{"formula": "Zr₂Ag", "sg": "I4/mmm", "case": "+0.75% isotropic strain within the (001) plane", "xc": "GGA-PBEsol", "resistivity times mean free path, ρλ (in the basal plane) [10⁻¹⁶ Ω m²]": 16.11, "resistivity times mean free path, ρλ (along c) [10⁻¹⁶ Ω m²]": 13.46, "energy relative to the unstrained cell [meV/atom]": 0.325, "mean in-plane stress, positive in tension [GPa]": 0.545}
{"formula": "AlBN₂", "sg": "P4̄m2", "case": "+1.5% isotropic strain within the (001) plane", "xc": "WC", "theoretical smallest direct gap [eV]": 2.872}
{"formula": "WO3", "sg": "Pm-3m", "case": "+2% uniaxial strain along [001]", "xc": "rev-vdW-DF2", "energy relative to the unstrained cell [meV/atom]": 10.04, "uniaxial stress, positive in tension [GPa]": 11.31}
{"formula": "yavapaiite-type BaZr(PO₄)₂", "xc": "r²SCAN", "density [g/cm³]": 3.85, "energy above competing phases [meV/atom]": -13, "cohesive energy [eV/atom]": 6.18}